| Formula | Space group | Case | Functional | Remark | Result |
|---|---|---|---|---|---|
| AuSiAs | C2 | - | r²SCAN + SOC | The undoped crystal's own electrons and holes change the coefficient by 10 μV/K or more up to 10¹⁸ per cm³ at 600 K and up to 10¹⁹ at 900 K, and the second set's often at heavier doping and lower temperature too. Those values hang on the gap, and on giving electrons and holes the same relaxation time. r2SCAN usually makes a gap too narrow. HSE06 gives these bands a gap of 0.78 eV | ratio of electrical conductivity to relaxation time at 300 K without doping 3.2e-05 ×10¹⁸ per Ω m s; ratio of electrical conductivity to relaxation time at 600 K without doping 0.038 ×10¹⁸ per Ω m s; ratio of electrical conductivity to relaxation time at 900 K without doping 0.54 ×10¹⁸ per Ω m s |
| silicon dicarbodiimide | Pn-3m, cubic | chromium-for-silicon substitution (Cr_Si) | r²SCAN with HSE06 band edges | The perfect crystal gains by a distortion that a defect or a carrier set off in the larger supercell, so it is probably unstable at 0 K, and these numbers are for the undistorted form | number of unpaired electrons in the +1 charge state 1; number of unpaired electrons in the 0 charge state 2; number of unpaired electrons in the -1 charge state 3; number of unpaired electrons in the -2 charge state 4 |
| Zr6O11 | Pmm2, orthorhombic | - | r²SCAN + SOC | The undoped crystal's own electrons and holes change the coefficient by 10 μV/K or more up to 10¹⁸ per cm³ at 600 K and up to 10¹⁹ at 900 K, and the second set's often at heavier doping and lower temperature too. Those values hang on the gap, and on giving electrons and holes the same relaxation time. r2SCAN usually makes a gap too narrow. HSE06 gives these bands a gap of 1.15 eV | Seebeck coefficient S_a of the undoped material at 600 K 121 μV K⁻¹; Seebeck coefficient S_a of the undoped material at 900 K 35 μV K⁻¹; undoped thermopower at 600 K with ∇T along b -194 μV K⁻¹; undoped thermopower at 900 K with ∇T along b -75 μV K⁻¹; intrinsic Seebeck coefficient along the c axis at 600 K 682 μV K⁻¹; intrinsic Seebeck coefficient along the c axis at 900 K 369 μV K⁻¹ |
| cesium hexafluoroantimonate | R-3m, rhombohedral | - | r2SCAN | - | abs(C_Q) for Sb 18.5 MHz; max. NQR freq. (Sb) 5.55 MHz; main component V_zz of the EFG tensor at F 15.2 ×10²¹ V/m²; EFG asymmetry parameter η at the F site 0.07 |
| antimony trisulfide | C2/m, monoclinic | tin-for-antimony substitution (Sn_Sb), Wyckoff 4i, x = 0.25, y = 0, z = 0.68, growth conditions giving the defect its lowest formation energy | r²SCAN+rVV10 with HSE06 band edges | further charges may be stable | defect formation energy ΔH_D,q (q = +1, E_F = E_V) 0.34 eV; defect formation energy ΔH_D,q (q = 0, E_F = E_V) 0.91 eV; defect formation energy ΔH_D,q (q = -1, E_F = E_V) 1.36 eV |
| AgCu7 | I4/mmm, tetragonal | - | r2SCAN | - | formation energy from the elements 0.1 eV/atom |
| TiPd5Au2 | I4/mmm | - | r2SCAN | - | number of electrons in occupied 3d states per Ti atom 2.6; barycentre of the filled part of the Ti 3d band referenced to the Fermi energy -2.75 eV; number of electrons in occupied 4d states per Pd atom 9.3; barycentre of the filled part of the Pd 4d band referenced to the Fermi energy -2.95 eV; number of electrons in occupied 5d states per Au atom 9.7; barycentre of the filled part of the Au 5d band referenced to the Fermi energy -4.27 eV |
| Ba2GeSe | Cmcm, orthorhombic | - | HSE06 | - | computed band gap E_g 0.0 eV |